Computed values

Formula, Symmetry, Functional, Remark, Result
Li4Pt5O12, P-1, r2SCAN, -, volume of the conventional unit cell (42 atoms) 472.1 Å³
W2MoIrO8, No. 35, PBEsol, -, unit cell volume (Z = 2) 263.1 Å³
CoPtPdNi, No. 99, PBEsol, -, volume of the unit cell 51.03 Å³; number of atoms in the cell 4
α-Sr2VO4, No. 139, MACE-MPA-0 (machine-learned potential), -, cell volume V 192.4 Å³; number of formula units Z 2
Sc2Pd3PtGa2, P3m1, r2SCAN, -, volume of the unit cell (Z = 1) 136.0 Å³
Co5IrNi2Si4, No. 121, PET-OMat-S (machine-learned potential), -, cell volume (Z = 2) 304.9 Å³
Sc2InGaN4, No. 123, MACE-MPA-0 (machine-learned potential), -, volume of the conventional unit cell (8 atoms) 92.41 Å³; volume per atom 11.55 Å³
Al9Y3N2, P-3m1, PBEsol+SOC, -, volume of the conventional unit cell (14 atoms) 254.9 Å³; volume per atom 18.21 Å³
TaWCN, No. 25, PBEsol, -, cell volume V (4 atoms) 41.90 Å³; volume per atom 10.47 Å³
Ba3Hf2SnO9, No. 164, r2SCAN, -, unit cell volume (15 atoms) 216.0 Å³
Ti2PdSi2, No. 127, r2SCAN, -, cell volume 147.1 Å³; number of atoms in the cell 10
Cs2NaAsO4, P21/m, r2SCAN, -, volume of the conventional unit cell (Z = 2) 308.8 Å³
BaPt3P, P4/nmm, r2SCAN, -, cell volume V (Z = 2) 194.9 Å³; volume per atom 19.49 Å³
Ca2CdSnN, No. 123, TM, -, cell volume V 106.9 Å³; number of atoms in the cell 5
VW3CN3, No. 38, PBEsol, -, unit cell volume (Z = 2) 155.5 Å³
D022 Mn3Ga, No. 139, PBEsol, not the ground state, volume of the conventional unit cell 93.86 Å³; number of atoms in the cell 8